Calculated properties

With DFT (LDA), we obtain for GaAl5P5Sb (P3m1) a mean density of states in a window of roughly ±0.4 eV centred on EF of 0.054 states/eV per atom.

Calculations on tetragonal ScFe2CrN (P4/mmm) (with the lattice vectors of MoFe2ScN) with TM yield a mean density of states in a window of roughly ±0.4 eV centred on EF of 0.733 states/eV per atom, a degree of spin polarisation around EF of -10.24 % and a maximum local spin moment of 1.878 Bohr magnetons.

With DFT-PBEsol, we obtain for Zr2MnRh (Immm) a mean density of states in a window of roughly ±0.4 eV centred on EF of 0.644 states/eV per atom and an energy difference ΔE with respect to the P4/mmm arrangement having 33% dissimilar-atom pairs of 39.19 meV atom⁻¹.

With DFT-r2SCAN, we obtain for tetragonal Ni6Pd (I4/mmm) a mean density of states in a window of roughly ±0.4 eV centred on EF of 1.196 states/eV per atom, a degree of spin polarisation around EF of -74.08 % and a maximum local spin moment of 0.837 Bohr magnetons.